formula & symmetry & case & theory & remark & result \\
\hline
tetragonal ordered Hg0.5Cd0.5Te & P-4m2 & - & r2SCAN+rVV10 & - & volume 34.7 Å³ per atom \\
Pmmn Cu3Al(001) on top of Cmcm HfGe2(010) & - & - & r2SCAN+rVV10 & - & work of separation 2.74 J/m²; minimum interfacial distance 2.48 Å; ΔΦ (Cu3Al relative to HfGe2) 0.952 eV \\
triclinic BaCr2CuO8 & P-1 & - & r2SCAN shifted to the HSE06 gap & - & static refractive index n(0) 2.11; high-frequency dielectric constant 4.47; refractive index n (λ = 589 nm) 2.18; Δn (long-wavelength limit) 0.111; double refraction for 589 nm light 0.130; Abbe no. 21 \\
cubic ordered InAs0.875P0.125 & F-43m & point defect P_i, under the most favorable growth conditions for the defect & r2SCAN+rVV10 with HSE06 band edges & - & midgap formation energy 2.48 eV \\
monoclinic Al5NiRu4 & C2/m & - & GGA-PBEsol & - & density of states N(E) averaged over approximately EF ± 0.2 eV 0.539 states/eV per atom; G_VRH 114.9 GPa; VRH Young's modulus 291.4 GPa; Poisson's ratio (Voigt–Reuss–Hill average) 0.268; polycrystalline longitudinal sound velocity 6.865 km/s; S-wave velocity of the polycrystalline material 3.864 km/s \\
trigonal AsBiCs3K2Rb & P3m1 & - & GGA-PBEsol & - & density of states N(E) averaged over approximately EF ± 0.2 eV 0.499 states/eV per atom \\
orthorhombic Pt2Y6Zn & Immm & - & r²SCAN & - & imaginary part of the dielectric constant due to interband transitions at 3 eV 8.4; imaginary part of the dielectric constant due to interband transitions at 5 eV 7.2 \\
monoclinic Ba3Ge2Si2 & C2/m & - & r²SCAN & - & mean atoms-in-molecules (AIM) charge on Ba 1.19 e; mean atoms-in-molecules (AIM) charge on Ge -1.22 e; mean atoms-in-molecules (AIM) charge on Si -0.57 e \\
NaSrAmWO6 & Cm & - & r²SCAN & - & Vzz at the Na nucleus -0.80 ×10²¹ V/m²; sodium electric field gradient (EFG) asymmetry parameter 0.54; absolute value of eQV_zz/h at the sodium nucleus 2.00 MHz; max. NQR freq. (Na) 1.05 MHz; Vzz at the Sr nucleus -7.58 ×10²¹ V/m²; strontium electric field gradient (EFG) asymmetry parameter 0.72 \\
tetragonal N4PTbZn2 & I-42m & - & r²SCAN & 4f levels left out & calculated bandgap energy 2.89 eV \\
rhombohedral InNiRu2Sc4 & R-3m & - & r²SCAN & - & ρλ product along the least favorable axis 20.2 ×10⁻¹⁶ Ω m² \\
TaGeW2Si2 & Amm2 & - & WC & - & calculated bandgap energy 0.00 eV \\
α-O3Rh2 & - & - & r²SCAN & - & Rh-projected ⟨ωph⟩ 253 cm⁻¹; O-projected ⟨ωph⟩ 520 cm⁻¹ \\
monoclinic CrGe2LiO6 & P21/c & - & PBEsol, Reuss's bound at 300 K, on the crystal relaxed again in that & - & bulk modulus B0 101 GPa \\
tetragonal ordered Sn0.25Ge0.75 & P-4m2 & - & r²SCAN & - & volume-normalized absorption cross section of a small nanosphere in water (400–700 nm) 7.3 μm²/μm³; volume-normalized absorption cross section of a small nanosphere in water (700–1350 nm) 2.4 μm²/μm³ \\
hexagonal Nd2RhSi3 & P6/mmm & - & r²SCAN & - & Vzz at the Rh nucleus 13.1 ×10²¹ V/m²; rhodium electric field gradient (EFG) asymmetry parameter 0.00; Vzz at the Si nucleus -1.83 ×10²¹ V/m²; silicon electric field gradient (EFG) asymmetry parameter 0.68 \\